SrAgPd2Ga (space group I-4m2) by HSE06 → cell volume V (Z = 2) 213.1 Å³
WO3 (space group Pnma) by PBEsol → cell volume V 214.7 Å³, number of formula units Z 4
H4CuO2Cl2 (space group C2/m, no. 12) by PBEsol (remark: not the ground state) → cell volume V 220.2 Å³, number of atoms in the cell 18
Mo2CrS2Se4 (space group P3m1, no. 156) by optB88-vdW (remark: not the ground state; doubtful) → cell volume V 180.2 Å³, number of formula units Z 1, volume per atom 20.03 Å³